r2SCAN gives As₈Sc₇Ti in No. 225 a net moment per formula unit of 0.00 μB.
r²SCAN+rVV10 gives AmAtO in No. 129 a magnetic moment of 6.0 μB per formula unit.
r²SCAN+U predicts that Mo₂O₈P in No. 19 has a net moment of 1.00 μB/formula unit.
r²SCAN+rVV10 predicts that LaZrF7 in C2/m has a total moment μ_tot of 0.00 μB per formula unit.
r²SCAN+D4 predicts that La3Te2I5 in P21/m has a total magnetic moment of 0.00 μB per formula unit.
GAM predicts that BaF₆V in No. 166 (remark: another spin order may be lower) has a magnetic moment of 1.00 μB per formula unit.
rev-vdW-DF2 predicts that Se₂Te₂VW in No. 187 (remark: another spin order may be lower) has a total moment μ_tot of 0.77 μB per formula unit.
r2SCAN gives BaCu3Ga5 in Imm2 a total magnetic moment of 0.00 μB per formula unit.
r²SCAN+rVV10 predicts that HgIn₄P₄S in No. 160 has a magnetic moment of 0.00 μB per formula unit.
r2SCAN gives LiV7O16 in P21/m (remark: the magnetic order is undecided) a total spin moment of 4.00 μB per formula unit.
r²SCAN+rVV10 gives Cs₄Se₉Sn₃Sr in No. 146 a total moment μ_tot of 0.00 μB per formula unit.
r2SCAN gives L12 Au₃Ni a magnetic moment per formula unit of 0.00 μB.
r2SCAN gives orthorhombic platinum monogermanide a total magnetic moment of 0.00 μB per formula unit.
r²SCAN+U+rVV10 gives MnO₇SeW in No. 14 (remark: the magnetic order is undecided) a net magnetic moment of 3.0 μB/formula unit.
rVV10 gives Re₂SeSn₂Te₇ in No. 156 (remark: doubtful; another spin order may be lower) a total spin moment of 0.56 μB/formula unit.
PBE gives CoPtCu in P3m1 (remark: another spin order may be lower) a magnetic moment of 2.01 μB per formula unit.
HSE06 predicts that cadmium tellurate (CdTeO₄) in No. 13 has a total spin moment per formula unit of 0.00 μB.
r2SCAN predicts that Cr23C6-type B₆Co₂₃ has a magnetic moment of 34.58 μB/formula unit.
r²SCAN+rVV10 predicts that F₄O₂₃Si₈V₉ in No. 2 has a total magnetic moment of 0.00 μB per formula unit.
r²SCAN+rVV10 predicts that Pd₂SSe in No. 115 has a total spin moment per formula unit of 0.00 μB.
LDA predicts that AlCoNi₂ in No. 123 has a total spin moment of 1.59 μB per formula unit.
r2SCAN gives Bi₂Ca₆Cl₅KSe in No. 107 a magnetic moment per formula unit of 0.00 μB.
rev-vdW-DF2 gives AuCu3-type Pt₃Tm (remark: 4f moments left out) a net magnetic moment of 0.00 μB per formula unit.
r2SCAN predicts that Mg₂Sn₅Te₈ in No. 166 (remark: the magnetic order is undecided) has a magnetic moment per formula unit of 0.24 μB.